Calculations on Br6K3Pa in P2_1/c with r2SCAN+rVV10 yield an electron density-of-states effective mass of 0.79 m₀, a CB effective density of states at room temperature of 1.8e+19 cm⁻³, an energy of the next same-spin conduction band above the lowest conduction band of 0.01 eV, a separation between the spin-up and spin-down conduction band minima of 0.08 eV, a hole DOS mass m_dh of 21 m₀ and a hole effective density of states (Nv) at room temperature of 2.5e+21 cm⁻³.

Calculations on As2In2Sr in P2/m with r2SCAN+rVV10 yield an electron density-of-states effective mass of 0.14 m₀, a CB effective density of states at room temperature of 1.2e+18 cm⁻³, an energy separation between the two lowest conduction bands of 0.23 eV, an effective mass of a hole (m*_h) of 0.49 m₀, a hole DOS mass m_dh of 0.80 m₀ and a hole effective density of states (Nv) at room temperature of 1.8e+19 cm⁻³.